Task: estimate the r2SCAN+rVV10 result for BaAg2Bi2 in P4/nmm.
Answer: C_abs/V of a small sphere in water (400–700 nm) 14 μm²/μm³ and C_abs/V of a small sphere in water (700–1350 nm) 8.7 μm²/μm³

Q: What does an estimate of Ce³⁺'s light (r2SCAN+U ΔSCF and a learned potential's force constants, scaled to measurement) give for KBa₃CaB₃N₆ in R-3m?
A: The estimated photon energy of 5d → 4f emission from trivalent cerium is 2.26 eV.

Task: estimate the r2SCAN+U result for murdochite-type Ni₆MnO₈.
Answer: m*_DOS (electrons) 1.5 m0, 300 K effective density of conduction-band states NC 4.7e+19 per cm³, ΔE to next CB (same spin) 0.63 eV, absolute energy difference between the majority- and minority-spin conduction band edges 0.91 eV, mh* 1.5 m0 and hole density-of-states effective mass 5.3 m0

Q: What does DFT-r2SCAN give for CuMg₄O₅ in I4/mmm (remark: has imaginary modes)?
A: The largest imaginary phonon frequency is -543 cm^-1.